Calculated properties

formula  space group  system  theory  remark  result
monoclinic MoO3  Pc  conduction-band electrons  HSE06 with spin–orbit coupling  -  thermoelectric power (TEP) at 600 K with doping of 1e+18 per cubic centimetre -762 μV K⁻¹; thermoelectric power (TEP) at 600 K with doping of 1e+19 per cubic centimetre -564 μV K⁻¹; thermoelectric power (TEP) at 600 K with doping of 1e+20 per cubic centimetre -367 μV K⁻¹; thermoelectric power (TEP) at 600 K with doping of 1e+21 per cubic centimetre -180 μV K⁻¹
hexagonal Ca2NI  P6_3/mmc  conduction-band electrons  r2SCAN with spin–orbit coupling  -  thermoelectric power (TEP) at 600 K with doping of 1e+18 per cubic centimetre -652 μV K⁻¹; thermoelectric power (TEP) at 600 K with doping of 1e+19 per cubic centimetre -454 μV K⁻¹; thermoelectric power (TEP) at 600 K with doping of 1e+20 per cubic centimetre -260 μV K⁻¹; thermoelectric power (TEP) at 600 K with doping of 1e+21 per cubic centimetre -100 μV K⁻¹
2H-MoSeS  -  conduction-band electrons  HSE06 with spin–orbit coupling  -  thermoelectric power (TEP) at 600 K with doping of 1e+18 per cubic centimetre -708 μV K⁻¹; thermoelectric power (TEP) at 600 K with doping of 1e+19 per cubic centimetre -511 μV K⁻¹; thermoelectric power (TEP) at 600 K with doping of 1e+20 per cubic centimetre -316 μV K⁻¹; thermoelectric power (TEP) at 600 K with doping of 1e+21 per cubic centimetre -141 μV K⁻¹
tetragonal Sr4SnTe5  I4/mmm  holes  r2SCAN with spin–orbit coupling  The undoped crystal's own electrons and holes change the coefficient by 10 μV/K or more up to 10¹⁸ per cm³ at 900 K, and the second set's often at heavier doping and lower temperature too. Those values hang on the gap, and on giving electrons and holes the same relaxation time. r2SCAN usually makes a gap too narrow. HSE06 gives these bands a gap of 1.07 eV  thermoelectric power (TEP) at 600 K with doping of 1e+18 per cubic centimetre 463 μV K⁻¹; thermoelectric power (TEP) at 600 K with doping of 1e+19 per cubic centimetre 266 μV K⁻¹; thermoelectric power (TEP) at 600 K with doping of 1e+20 per cubic centimetre 101 μV K⁻¹; thermoelectric power (TEP) at 600 K with doping of 1e+21 per cubic centimetre 57 μV K⁻¹
rhombohedral MgPtF6  R-3  holes  r2SCAN with spin–orbit coupling  The holes are so heavy that they may hop rather than move in bands, which the calculation assumes  thermoelectric power (TEP) at 600 K with doping of 1e+18 per cubic centimetre 858 μV K⁻¹; thermoelectric power (TEP) at 600 K with doping of 1e+19 per cubic centimetre 660 μV K⁻¹; thermoelectric power (TEP) at 600 K with doping of 1e+20 per cubic centimetre 461 μV K⁻¹; thermoelectric power (TEP) at 600 K with doping of 1e+21 per cubic centimetre 259 μV K⁻¹
tetragonal Ba2Ca2As2O  I4/mmm  conduction-band electrons  HSE06 with spin–orbit coupling  -  thermoelectric power (TEP) at 600 K with doping of 1e+18 per cubic centimetre -445 μV K⁻¹; thermoelectric power (TEP) at 600 K with doping of 1e+19 per cubic centimetre -252 μV K⁻¹; thermoelectric power (TEP) at 600 K with doping of 1e+20 per cubic centimetre -98 μV K⁻¹
CdSnSbP  I212121  holes  HSE06 with spin–orbit coupling  -  thermoelectric power (TEP) at 600 K with doping of 1e+18 per cubic centimetre 272 μV K⁻¹; thermoelectric power (TEP) at 600 K with doping of 1e+19 per cubic centimetre 303 μV K⁻¹; thermoelectric power (TEP) at 600 K with doping of 1e+20 per cubic centimetre 156 μV K⁻¹; thermoelectric power (TEP) at 600 K with doping of 1e+21 per cubic centimetre 66 μV K⁻¹
monoclinic Ag3Sc(PO4)2  C2/m  holes  HSE06 with spin–orbit coupling  The holes are so heavy that they may hop rather than move in bands, which the calculation assumes  thermoelectric power (TEP) at 600 K with doping of 1e+18 per cubic centimetre 807 μV K⁻¹; thermoelectric power (TEP) at 600 K with doping of 1e+19 per cubic centimetre 608 μV K⁻¹; thermoelectric power (TEP) at 600 K with doping of 1e+20 per cubic centimetre 409 μV K⁻¹; thermoelectric power (TEP) at 600 K with doping of 1e+21 per cubic centimetre 207 μV K⁻¹
monoclinic ordered Mg0.5Zn0.5Se  Cm  holes  HSE06 with spin–orbit coupling  -  thermoelectric power (TEP) at 600 K with doping of 1e+18 per cubic centimetre 643 μV K⁻¹; thermoelectric power (TEP) at 600 K with doping of 1e+19 per cubic centimetre 446 μV K⁻¹; thermoelectric power (TEP) at 600 K with doping of 1e+20 per cubic centimetre 254 μV K⁻¹; thermoelectric power (TEP) at 600 K with doping of 1e+21 per cubic centimetre 100 μV K⁻¹
triclinic CaSi2B2O8  P-1  holes  r2SCAN with spin–orbit coupling  -  thermoelectric power (TEP) at 600 K with doping of 1e+18 per cubic centimetre 722 μV K⁻¹; thermoelectric power (TEP) at 600 K with doping of 1e+19 per cubic centimetre 524 μV K⁻¹; thermoelectric power (TEP) at 600 K with doping of 1e+20 per cubic centimetre 326 μV K⁻¹; thermoelectric power (TEP) at 600 K with doping of 1e+21 per cubic centimetre 133 μV K⁻¹
1:2 ordered perovskite Ba3MgTa2O9  -  conduction-band electrons  HSE06 with spin–orbit coupling  -  thermoelectric power (TEP) at 600 K with doping of 1e+18 per cubic centimetre -605 μV K⁻¹; thermoelectric power (TEP) at 600 K with doping of 1e+19 per cubic centimetre -409 μV K⁻¹; thermoelectric power (TEP) at 600 K with doping of 1e+20 per cubic centimetre -235 μV K⁻¹; thermoelectric power (TEP) at 600 K with doping of 1e+21 per cubic centimetre -119 μV K⁻¹
AgCu2PSe4  I-42m  electrons  r2SCAN with spin–orbit coupling  The undoped crystal's own electrons and holes change the coefficient by 10 μV/K or more up to 10¹⁹ per cm³ at 900 K, and the second set's often at heavier doping and lower temperature too. Those values hang on the gap, and on giving electrons and holes the same relaxation time. r2SCAN usually makes a gap too narrow. HSE06 gives these bands a gap of 1.22 eV  thermoelectric power (TEP) at 600 K with doping of 1e+18 per cubic centimetre -324 μV K⁻¹; thermoelectric power (TEP) at 600 K with doping of 1e+19 per cubic centimetre -174 μV K⁻¹; thermoelectric power (TEP) at 600 K with doping of 1e+20 per cubic centimetre -124 μV K⁻¹; thermoelectric power (TEP) at 600 K with doping of 1e+21 per cubic centimetre -75 μV K⁻¹